DFT results

Crystal & Symmetry & Case & Functional & Remark & Result \\
\hline
dicobalt silicide (001)/Ba$_3$GeO(010) junction & - & - & r2SCAN+rVV10 & - & shortest distance across the interface 1.70 Å; interface dipole (ID) 2.72 eV \\
FeTi2O5 & Cmcm & - & r2SCAN+U and HSE06 & - & high-frequency dielectric constant 5.06; ionic contribution to the dielectric constant 17.8; optical index n 2.25; optical birefringence 0.100; R (below E$_g$) 0.148; electronic part of the polarisability (α$_{el}$) 12.8 Å³ per formula unit \\
tetragonal NNi$_2$RuZn & P4/mmm & - & DFT-r2SCAN & - & interband ε$_2$ at 3 eV 8.1; interband ε$_2$ at 5 eV 9.0 \\
a-In$_{0.5}$Hf$_{0.24}$Zn$_{0.14}$Sn$_{0.12}$O$_{1.61}$ & - & - & r2SCAN+rVV10 & a learned potential made the glass & density 7.35 g cm⁻³ \\
rhombohedral Ce(HCO$_2$)$_3$ & R3m & (11$\bar{2}$0) surface, top layer O, then H, C and O, from the bulk band edges & r2SCAN+U & - & E$_{vac}$ − E$_{CBM}$ 2.94 eV \\
rhombohedral Al$_4$P$_3$Sb & R3m & uniaxial strain ∥ [0001]: -1.2% & DFT-PBEsol & - & electronic density of states near the Fermi level (within about 0.2 eV) 0.046 states/eV per atom; E$_{strain}$ 1.314 meV per atom; longitudinal stress in uniaxial tension (+) or compression (−) -1.549 GPa \\
orthorhombic Ca$_2$Se$_4$Si & Pnma & Al on the Si site & r2SCAN+rVV10 with HSE06 band edges & further charges may be stable & zero-phonon line energy E$_{ZPL}$ for capture of an electron by the defect with charge 0 2.73 eV; lattice reorganization energy λ (e⁻ capture, initial q = 0) 0.55 eV; mean phonon energy ħω for electron capture at q = 0 26 meV; lower bound on the Huang–Rhys factor S for electron capture in charge state 0 21.3; classical ΔE$_b$ for nonradiative electron capture at charge 0 2.15 eV; luminescence band maximum for radiative capture of an electron by the defect with charge 0 2.18 eV \\
monoclinic Na$_3$O$_6$Sr$_2$W & C2/m & - & r2SCAN+U & - & n-type DOS effective mass 4.9 m_e; N$_c$ at room temperature 2.7e+20 cm^-3; energy offset of the next same-spin conduction band 0.10 eV; effective mass of holes 25 m_e; effective hole mass for density of states calculations 14 m_e; VB effective density of states at room temperature 1.3e+21 cm^-3 \\
HfSiO4 & I41/amd & N on O's site next to a vacancy of O & DFT-HSE06 & the host may rearrange around N_O–v_O(+7); N_O–v_O(+7) may not be converged; shallow levels aren't counted & maximum stable defect charge q 7 e \\
Al2SSe2 & I41md & - & rev-vdW-DF2 & - & B$_0$ 28 GPa \\
hexagonal Ta$_2$Zr & P6$_3$/mmc & - & DFT-HSE06 & - & calculated E$_{gap}$ 0.00 eV \\
aluminum(100)/SrGa$_4$O$_7$(110) junction & - & - & r2SCAN+rVV10 & this method failed a lab check: work of separation & work of separation per unit area 1.66 J/m^2 \\
tetragonal Ge$_2$HgNiY & I$\bar{4}$m2 & (001) biaxial strain, ε = +2.25% & HISS & - & min. optical phonon freq. at Γ (imag. as negative) 18.34 cm^-1 \\
monoclinic HfLi$_2$Na$_2$O$_4$ & C2/m & - & DFT-r2SCAN & - & lattice constant a 10.91 Å; b 3.189 Å; c lattice constant 7.731 Å; density 4.729 g cm⁻³; mean nearest-neighbor separation 2.038 Å; lattice parameter β (conventional cell) 127.8 deg \\
CaLaMg & P4/nmm & - & DFT-r2SCAN & - & 11 component of the elastic stiffness tensor in Voigt notation 39.8 GPa; 12 component of the elastic stiffness tensor in Voigt notation 15.0 GPa; 13 component of the elastic stiffness tensor in Voigt notation 20.0 GPa; 33 component of the elastic stiffness tensor in Voigt notation 33.6 GPa; 44 component of the elastic stiffness tensor in Voigt notation 26.3 GPa; 66 component of the elastic stiffness tensor in Voigt notation 24.5 GPa \\
cubic MgN$_2$O$_6$ & Pa$\bar{3}$ & (111) surface, top layer 3 O, then N$_3$O$_3$ & DFT-r2SCAN & - & Δz of surface O (positive away from the slab center) -0.79 Å \\
tetragonal C$_{12}$H$_{12}$Ag$_2$CoN$_8$ & P$\bar{4}$2$_1$c & - & r2SCAN+rVV10 & - & Ag RMS displacement per axis at 298 K 0.143 Å; Co RMS displacement per axis at 298 K 0.118 Å; C RMS displacement per axis at 298 K 0.146 Å; N RMS displacement per axis at 298 K 0.140 Å; H RMS displacement per axis at 298 K 0.215 Å \\
orthorhombic CoDyGa & Pnma & - & DFT-r2SCAN & - & 44 component of the elastic stiffness tensor in Voigt notation 46.8 GPa; 55 component of the elastic stiffness tensor in Voigt notation 51.9 GPa; 66 component of the elastic stiffness tensor in Voigt notation 51.6 GPa \\
C24H20BNa & I-42m & - & r2SCAN+rVV10 & has imaginary modes & phonon cut-off frequency ν$_{max}$ 3196 cm^-1 \\
NiAgBi2 & P-3m1 & (11-20) surface, 12.9 Å film & OFR2 & - & workfunction 4.29 eV \\
TaRu(101)/thorium oxysulfide (001) junction & - & - & r2SCAN+rVV10 & this method failed a lab check: work of separation & work of separation per unit area 1.71 J/m^2 \\
InB3N2Sb2 & Pmm2 & - & r2SCAN+rVV10 & - & density 5.147 g cm⁻³; mean nearest-neighbor separation 1.881 Å; lattice constant a 3.489 Å; b 6.411 Å; c lattice constant 6.041 Å; ⟨d$_{NN}$⟩ (Sb site, 3-fold coordination) 2.014 Å \\
tetragonal EuIrOsSi$_2$ & I$\bar{4}$m2 & 151Eu Mössbauer spectroscopy & DFT-r2SCAN & - & Eu Mössbauer shift δ (w.r.t. EuF$_3$) -6.4 mm/s; signed quadrupole coupling constant (QCC) of Eu -19.87 mm/s; EFG V$_{zz}$ (Eu) -15.8 ×10²¹ V/m²; EFG asymmetry parameter η at the Eu site 0.00 \\
Ca(HF2)F & Cmce & - & DFT-r2SCAN & - & magnitude of C$_Q$(H) 0.061 MHz; frequency of the uppermost H NQR line 0.047 MHz \\